Computed values

Q: What does r2SCAN give for Au₂FePt in P4mm, No. 99?
A: The cell volume is 63.00 Å³ and the number of formula units Z is 1.

Q: What does MACE-MPA-0 (machine-learned potential) give for Bi₂GaTi₃Zr₃ in P6̄2m, No. 189?
A: The unit cell volume (Z = 1) is 186.8 Å³.

Task: estimate the r2SCAN result for YScS in P4/nmm.
Answer: unit cell volume 138.1 Å³ and number of atoms in the cell 6

Task: estimate the r2SCAN result for Ba₂O₆TiZr in Fm3̄m, No. 225.
Answer: unit cell volume (40 atoms) 549.5 Å³ and volume per atom 13.74 Å³

Task: estimate the MACE-MPA-0 (machine-learned potential) result for Cu₆Ni in C2/m, No. 12.
Answer: unit-cell volume (Z = 2) 165.9 Å³

Q: What does PET-OMat-S (machine-learned potential) give for Ag₃Al₂La₂Ni in P3m1, No. 156?
A: The volume of the conventional unit cell is 176.4 Å³ and the number of atoms in the cell is 8.

Q: What does PET-OMat-S (machine-learned potential) give for BC₂Ga₃Ni₉ in P3̄m1, No. 164?
A: The unit cell volume is 163.0 Å³ and the number of atoms in the cell is 15.

Q: What does r2SCAN give for PdYbZn in Pnma, No. 62?
A: The unit cell volume (12 atoms) is 230.9 Å³.

Task: estimate the EAM (force field) result for AgCu2Al4 in R-3m.
Answer: cell volume V (hexagonal axes) 325.8 Å³, number of formula units Z 3 and volume per atom 15.52 Å³

Q: What does SCAN give for Cl₃Mg₃P in Pm, No. 6?
A: The unit cell volume (7 atoms) is 187.7 Å³ and the volume per atom is 26.81 Å³.

Task: estimate the r2SCAN+rVV10 result for CaPb2BrCl5 in Cm.
Answer: unit cell volume 530.9 Å³ and number of formula units Z 2

Task: estimate the PBE result for C₄GeHf₅ in P6₃/mmc, No. 194.
Answer: unit cell volume (20 atoms) 279.6 Å³